Calculated properties

When Ba$_{2}$TaNb$_{4}$O$_{9}$ (#123) is calculated with DFT (r2SCAN), the unit-cell volume (16 atoms) is 213.9 Å³.